Simulation summary

compound	symmetry	functional	hull distance [meV per atom]	cohesive energy (E_coh) [eV/atom]	density ρ [g/cc]
C₂₄H₁₈N₆	P1̄	r2SCAN+rVV10	233	5.28	1.41